{"formula": "InSe (indium monoselenide)", "sg": "R3m", "case": "gap: HSE06, wavelength: 2000, height: 310", "xc": "r²SCAN with the gap of HSE06, with independent particles", "largest principal refractive index at 2000 nm": 2.98}